Simulation summary

Ba2InSbO6 (Fm-3m), K on Ba's site by r²SCAN with HSE06 band edges (remark: further charges may be stable) -> luminescence band width at 300 K for capture of an electron by the defect with charge 0 0.57 eV
Ir$_2$CuAgAl$_4$ (C222) by r²SCAN-L -> calculated bandgap 0.0 eV
ordered Mg$_{0.5}$Cd$_{0.5}$SnAs$_2$ (I$\bar{4}$), vacancy on the Sn sublattice, 2d (0, 0.5, 0.75), growth limit minimizing the defect's ΔH$_f$ by r²SCAN+rVV10 with HSE06 band edges -> formation energy (charge +2, Fermi level at VBM) 1.63 eV, formation energy (charge +1, Fermi level at VBM) 1.90 eV, formation energy (charge 0, Fermi level at VBM) 1.83 eV, formation energy (charge -1, Fermi level at VBM) 3.11 eV, formation energy (charge -2, Fermi level at VBM) 4.36 eV
Ti$_2$In (Cmcm) by r²SCAN -> net magnetization 0.0 μB per atom
HfIn (R$\bar{3}$m) by r²SCAN -> formation energy per atom -0.1 eV/atom
cebaite Ba$_3$Ce$_2$(CO$_3$)$_5$F$_2$, (001)-oriented surface, terminated by F over Ba, from the bulk band edges by r²SCAN+U -> surface electron affinity 1.3 eV
Ca$_2$La$_3$Mg$_2$ (Cmmm) by r²SCAN -> theoretical density 3.67 g/cm3
Ca$_2$MgIr$_3$Si$_4$ (P$\bar{4}$m2) by r²SCAN -> Im ε$_{inter}$ at ħω = 0.5 eV 85, Im ε$_{inter}$ at ħω = 0.75 eV 59, Im ε$_{inter}$ at ħω = 1 eV 46, Im ε$_{inter}$ at ħω = 1.25 eV 31, Im ε$_{inter}$ at ħω = 1.5 eV 23, Im ε$_{inter}$ at ħω = 2 eV 9.9
Bi2AsTe (R-3m) by r²SCAN+rVV10 -> minimum Bi–As interatomic distance 2.99 Å, minimum Bi–Te interatomic distance 3.22 Å
Tb$_2$Ni$_2$In (Cmmm) by r²SCAN -> formation energy per atom -0.6 eV/atom
platinum(001) deposited on Pb-terminated lead titanate (100) by r²SCAN+rVV10 with HSE06 band edges -> n-SBH 1.65 eV
Sr$_2$Zn$_3$Al$_5$ (P$\bar{4}$m2) by PBEsol -> cell volume per atom 21 A^3/atom
Sr$_3$Ag$_2$Fe$_2$O$_5$Se$_2$ (I4/mmm) by r²SCAN -> average second-order on-site IFC of Ag atoms 60 N/m, average second-order on-site IFC of Sr atoms 98 N/m, average second-order on-site IFC of Fe atoms 231 N/m, average second-order on-site IFC of O atoms 142 N/m, average second-order on-site IFC of Se atoms 88 N/m
RhPt$_2$Ga$_8$ (C2/m) by r²SCAN -> bulk elastic modulus 105 GPa
CrN (P63/mmc), (11-20) surface, 6.6 Å film by LDA -> net magnetization 0.1 μB per atom
Sc2Rh3Si5 (Ibam) by r²SCAN -> Bader partial charge averaged over Sc sites 1.64 e, Bader partial charge averaged over Rh sites -1.58 e, Bader partial charge averaged over Si sites 0.30 e